Simulation summary

Calculations on a Zn vacancy defect in CuZn3InS5 in P1 (site 1a at 0.99 0.4 0.79) with DFT-HSE06 (remark: further charges may be stable) yield a (−1/0) level relative to the valence band maximum of 0.27 eV, a (−1/0) level's depth below the conduction band minimum of 1.91 eV, a (−2/−1) level relative to the valence band maximum of 0.68 eV and a (−2/−1) level's depth below the conduction band minimum of 1.50 eV.
With r2SCAN+rVV10 with HSE06 band edges, we obtain for P at the S position in 1T-platinum(IV) sulfide a (−1/0) level relative to the valence band maximum of 0.29 eV and a (−1/0) level's depth below the conduction band minimum of 0.93 eV.
With DFT-HSE06, we obtain for Sn on Zn's site in Ag2ZnSnS4 in I-4 (remark: further charges may be stable) a (+1/+2) level relative to the valence band maximum of 0.99 eV, a (+1/+2) level's depth below the conduction band minimum of 0.64 eV, a (0/+1) level relative to the valence band maximum of 1.06 eV and a (0/+1) level's depth below the conduction band minimum of 0.58 eV.
Calculations on a F interstitial in a-GeO2 (mean over sites) with DFT-HSE06 (remark: this method failed its lab check; a learned potential made the glass) yield a (−1/0) level relative to the valence band maximum of 1.82 eV and a (−1/0) level's depth below the conduction band minimum of 3.41 eV.
With DFT-HSE06, we obtain for F at the Te position in ordered Mg0.75Hg0.25Te in P-43m a (−1/+1) level relative to the valence band maximum of 1.49 eV and a (−1/+1) level's depth below the conduction band minimum of 0.49 eV.
With DFT-r2SCAN, we obtain for Sr on Hf's site next to Y on Hf's site in HfO2 in Pca21 (remark: the host may rearrange around Sr_Hf–Y_Hf(+2); the host may rearrange around Sr_Hf–Y_Hf(+1)) a (+1/+2) level relative to the valence band maximum of -0.19 eV.
With DD-RSH-CAM, we obtain for interstitial H in Y2Mo3O12 in Pba2 a (0/+1) level relative to the valence band maximum of 5.08 eV, a (0/+1) level's depth below the conduction band minimum of 1.94 eV, a (−1/0) level relative to the valence band maximum of 6.62 eV and a (−1/0) level's depth below the conduction band minimum of 0.40 eV.
Calculations on Li at the Mg position in MgHfN2 in I41/amd with DFT-HSE06 yield a (−1/0) level relative to the valence band maximum of 0.00 eV and a (−1/0) level's depth below the conduction band minimum of 1.78 eV.
With r2SCAN with HSE06 band edges, we obtain for O vacancy in ZnAlON in Pmc21 (remark: further charges may be stable) a (+1/+2) level relative to the valence band maximum of 1.44 eV, a (+1/+2) level's depth below the conduction band minimum of 2.00 eV, a (0/+1) level relative to the valence band maximum of 1.45 eV and a (0/+1) level's depth below the conduction band minimum of 1.99 eV.
With r2SCAN with HSE06 band edges, we obtain for O on N's site in rock-salt ScN in Fm-3m (remark: further charges may be stable; Its formation energy is below zero at every Fermi level, so either the crystal takes up this defect in bulk, or a competing phase that would limit it isn't listed) a (0/+1) level relative to the valence band maximum of 0.92 eV and a (0/+1) level's depth below the conduction band minimum of 0.00 eV.
Calculations on Sr vacancy in SrSnTeO6 in P312 with DFT-HSE06 yield a (−2/+1) level relative to the valence band maximum of 1.49 eV and a (−2/+1) level's depth below the conduction band minimum of 3.11 eV.
Calculations on Zr at the Hf position in a-La2Hf2O7 (mean over sites) with DFT-HSE06 (remark: this method failed its lab check; a learned potential made the glass) yield a (−1/0) level relative to the valence band maximum of 4.83 eV and a (−1/0) level's depth below the conduction band minimum of 0.50 eV.
Calculations on Fe at the Ge position in zinc-blende Ge0.5Si0.5 in F-43m with r2SCAN with HSE06 band edges (remark: further charges may be stable) yield a (−1/0) level relative to the valence band maximum of 0.48 eV, a (−1/0) level's depth below the conduction band minimum of 0.62 eV, a (−2/−1) level relative to the valence band maximum of 1.00 eV and a (−2/−1) level's depth below the conduction band minimum of 0.09 eV.
With r2SCAN+rVV10 with HSE06 band edges, we obtain for Sb at the Sn position in stannite Ag2CdSnS4 a (0/+1) level relative to the valence band maximum of 0.94 eV and a (0/+1) level's depth below the conduction band minimum of 0.37 eV.
Calculations on Li on Cd's site in CdZn4Se4S in Imm2 with DFT-HSE06 (remark: further charges may be stable) yield a (−1/0) level relative to the valence band maximum of 0.07 eV and a (−1/0) level's depth below the conduction band minimum of 2.23 eV.
With DFT-HSE06, we obtain for a F vacancy defect in C32H28F6N8O4Zn in P-1 (site 2i at 0.5 1.0 0.66) a (0/+1) level relative to the valence band maximum of 1.16 eV, a (0/+1) level's depth below the conduction band minimum of 4.11 eV, a (−1/0) level relative to the valence band maximum of 3.83 eV and a (−1/0) level's depth below the conduction band minimum of 1.44 eV.